DFT results

We ran r2SCAN on CaAg6F12 (P1, no. 1) and found that its energy above the convex hull is 44 meV/atom, its cohesive energy of the solid is 3.29 eV/atom and its mass density is 5.28 g/cm³.
We ran HSE06 on SrLaMgTaO6 (Pc, no. 7) and found that its theoretical minimum direct energy gap is 5.89 eV, its theoretical band gap with SOC is 5.83 eV, its mass density is 6.91 g/cm³ and its ΔE vs. competing phases is -5 meV/atom.
When C on P's site in Mg2ZnP2 (P3m1) (site 1c at 2/3 1/3 0.13, in the growth that favours it most) is calculated with r2SCAN with HSE06 band edges, the defect formation enthalpy with the Fermi energy at midgap is 1.98 eV.
We ran r2SCAN+rVV10 on FrTlO (C2/m) and found that its electron density-of-states effective mass is 0.59 m_e, its N_C (300 K) is 1.1e+19 per cm³, its energy separation to the next conduction band is 1.02 eV, its hole effective mass m_h* is 1.3 m_e, its hole DOS effective mass is 3.0 m_e and its N_v at 300 K is 1.3e+20 per cm³.